Computed values

## SrInO2(NO2) in P-1, No. 2
DFT-r2SCAN results
volume: 13.7 Å³ per atom

## La8MgAg2 in C2/m, No. 12
DFT-r2SCAN results
interband ε2 (3 eV): 8.3
interband ε2 (5 eV): 3.7

## Mn4RhS8 in C2/m, at 300 K
DFT-r2SCAN results
lattice thermal conductivity: 5.4 W/(m K)
isotopically pure lattice thermal conductivity: 5.4 W/(m K)
lattice thermal conductivity in 100 nm grains: 3.6 W/(m K)
lattice thermal diffusivity: 2.6 mm²/s
isochoric heat capacity: 2.12 MJ/(m³ K)
heat capacity weighted anharmonic linewidth percent of frequency: 1.2

## scheelite-type KTcO4 in I41/a, N on O's site, in the growth that favours it most
r2SCAN with HSE06 band edges results
formation energy with Fermi level in mid gap: 3.22 eV